{"formula": "Cs3Rb2AuBiSb", "sg": "R3m", "xc": "DFT-HSE06", "unit-cell volume (hexagonal axes, Z = 3) [Å³]": 1082}